{"formula": "AgMgPO4", "sg": "I-4", "xc": "r²SCAN", "maximum thickness-shear electromechanical coupling coefficient k² [%]": 4.7, "largest effective e31 of a substrate-clamped film [C/m²]": 0.33, "maximum thin-film energy harvesting figure of merit [GPa]": 2.1}
{"formula": "AlCoBi2O6", "sg": "R3, rhombohedral", "xc": "r²SCAN+U", "maximum thickness-shear electromechanical coupling coefficient k² [%]": 23.9, "largest effective e31 of a substrate-clamped film [C/m²]": 3.18, "maximum thin-film energy harvesting figure of merit [GPa]": 15.3}